Pb7Bi4Se13 (C2/m) was studied in AMSET without the carriers' screening of phonons (r2SCAN's bands fitted to HSE06's, with spin-orbit coupling), where its AMSET-calculated electron mobility μ$_{e}$ at 600 K equals 73 cm² V⁻¹ s⁻¹, its Seebeck coefficient calculated with AMSET at 600 K and an electron concentration of 10¹⁹ cm⁻³ equals -177 μV/K, its AMSET-calculated n-type mobility at 600 K along the axis with the second-highest mobility equals 73 cm² V⁻¹ s⁻¹, its polar optical phonon scattering rate of electrons in the pure crystal at 600 K equals 118.8 per ps, its ratio of POP to total scattering rate for electrons in the pristine crystal at T = 600 K equals 93 % and its n-type electrical conductivity from AMSET at a carrier density of 10¹⁹ cm⁻³ and T = 600 K equals 103 S/cm. Sr2Ge (Fm-3m) (temperature: 600, bands: hse06, carriers: electrons, doping: 19) was studied in AMSET without the carriers' screening of phonons (r2SCAN's bands fitted to HSE06's, with spin-orbit coupling), where its AMSET-calculated electron mobility μ$_{e}$ at 600 K equals 15 cm² V⁻¹ s⁻¹, its AMSET-calculated n-type mobility at 600 K along the axis with the second-highest mobility equals 15 cm² V⁻¹ s⁻¹, its ratio of POP to total scattering rate for electrons in the pristine crystal at T = 600 K equals 92 %, its polar optical phonon scattering rate of electrons in the pure crystal at 600 K equals 164.3 per ps, its μ$_{e}$ (n = 10¹⁹ cm⁻³, 600 K, AMSET) equals 14 cm² V⁻¹ s⁻¹ and its n-type electrical conductivity from AMSET at a carrier density of 10¹⁹ cm⁻³ and T = 600 K equals 23 S/cm.